Calculated properties

* MgHg2Zn3S6 (P3m1), at 1 GPa: hybrid DFT (HSE06) volume per atom 22.0 Å3/atom
* ordered AgIn0.5Ga0.5Se0.5Te1.5 (P1): DFT (PBEsol) volume per atom 29.9 Å3/atom
* Rb2AlH2F3 (Cmmm): DFT (r2SCAN) magnitude of CQ(Al) 14.9 MHz, highest Al NQR frequency 4.00 MHz, principal component of the electric field gradient at the hydrogen site 0.65 ×10²¹ V/m², H-site field-gradient asymmetry parameter 0.04, magnitude of CQ(H) 0.045 MHz, highest H NQR frequency 0.034 MHz
* Sr-Ir-Au-Ga compound SrIrAuGa2 (P4/nmm): DFT (r2SCAN) occupation n_5d per Ir atom 8.3, EF-referenced center of mass of the occupied Ir 5d partial DOS -2.42 eV, occupation n_5d per Au atom 9.6, EF-referenced center of mass of the occupied Au 5d partial DOS -5.01 eV, occupation n_4s per Ga atom 1.4, EF-referenced center of mass of the occupied Ga 4s partial DOS -6.67 eV
* MgZnSeTe (Pmm2): DFT (PBEsol) calculated smallest direct gap 1.200 eV
* In0.875Al0.125As0.375P0.625/ZnSe0.3125Te0.6875 on ZnSe0.3125Te0.6875(110): HSE06+SOC (remark: this method failed a lab check: barrier for electrons) conduction band lineup (ZnSe0.3125Te0.6875 measured from In0.875Al0.125As0.375P0.625) 0.792 eV
* rhodium tin hydride Rh3SnH (Pm-3m): DFT (r2SCAN) Fermi-level density of states g(EF) in the presence of SOC 0.52 per eV per atom
* thallium indium chromium chloride Tl3In3CrCl8 (C2/m): r2SCAN+U+rVV10 principal component of the electric field gradient at the chromium site -7.08 ×10²¹ V/m², Cr-site field-gradient asymmetry parameter 0.01, magnitude of CQ(Cr) 25.7 MHz, highest Cr NQR frequency 12.8 MHz
* Sr-Zn-Bi compound Sr6Zn2Bi (Immm): DFT (r2SCAN) degree of spin polarisation at the Fermi energy -2 %
* monoclinic HfO2 (P21/c), O vacancy, site 4e at 0.43 0.17 0.66: DD-RSH-CAM (remark: further charges may be stable) ε(+2/+1) − Ev 4.38 eV, Ec − ε(+2/+1) 2.48 eV, ε(+1/0) − Ev 4.87 eV, Ec − ε(+1/0) 2.00 eV, ε(0/-1) − Ev 6.15 eV, Ec − ε(0/-1) 0.72 eV
* copper gallium silicide Cu15Ga4Si (P4/mmm): DFT (r2SCAN) free-carrier plasma energy without interband screening 7.78 eV, smallest eigenvalue of the unscreened plasma frequency tensor 7.25 eV, energy of the lowest-lying plasmon 16.69 eV, localised surface plasmon Q factor (−ε1/ε2) for 633 nm light 0.97, solar absorptance αs (opaque) 22 %, VLT (10 nm film) 31 %
* lithium bismuth telluride Li6Bi7Te14 (R-3), (2-1-13) slab: r2SCAN+rVV10 work function Φ 5.18 eV
* calcium platinum phosphide CaPtP (P213): DFT (r2SCAN) N(EF) 0.18 per eV per atom
* Hf-Nb-Fe-Al compound Hf2NbFe8Al (R3m): DFT (r2SCAN) ωp 3.00 eV, square root of the mean-square Fermi velocity 2.94 ×10⁵ m/s, figure of merit ρ0λ 17.0 ×10⁻¹⁶ Ω m², smallest intraband plasma frequency 2.95 eV, ωp,max 3.11 eV, resistivity scaling figure of merit ρλ for the best axis 17.0 ×10⁻¹⁶ Ω m²
* ordered In0.5Al0.5P0.25As0.75 (P3m1), +2.4% biaxial strain in the (10-10) plane, other dimensions held: PET-MAD-S 1.6 (machine-learned potential) (remark: without LO-TO splitting) ω_max(Γ) 402 cm-1
* Li3Sc4Cu4BeGa3 (R3m): DFT (r2SCAN) net magnetic moment μ 0.00 Bohr magnetons per atom
* strontium molybdenum oxide SrMo2O7 (C2/c), temperature: 300: Boltzmann equation in r2SCAN average phonon broadening relative to mode frequency at 300 K from the BTE with the r2SCAN functional 47.85 %
* SbAt3Br2Cl6 (P-1): r2SCAN+rVV10 calculated band gap 0.93 eV
* Pb9TiO11 (P4): r2SCAN+rVV10 E above hull 64 meV atom⁻¹, cohesive energy Ec 4.58 eV/atom, ρ 9.11 g/cm³, formation energy with SOC -1.420 eV/atom
* Ca-Mg-Ag-Al compound CaMgAg2Al2 (P-3m1): DFT (r2SCAN) bandwidth of hyperbolic dispersion 0.47 eV, average interband dielectric loss factor ε″ over the 800–2500 nm band 21
* potassium barium niobium oxide KBa3NbO6 (R-3c): DFT (r2SCAN) r2SCAN band gap before spin-orbit correction 3.73 eV
* RuPdSi2 (Pmma): DFT (PBEsol) ρ 8.39 g/cm³, formation energy ΔEcp relative to the most competing phases 229 meV atom⁻¹, electronic density of states at the Fermi level N(EF) 0.29 per eV per atom
* Li2B3O4F3 (P212121), at 300 K: DFT (r2SCAN) 3rd-order/2nd-order force ratio in percent for thermal displacements with classical statistics 13
* Ti3BeGe4Sb2 (P4/nmm): DFT (r2SCAN) volume per atom 16.9 Å3/atom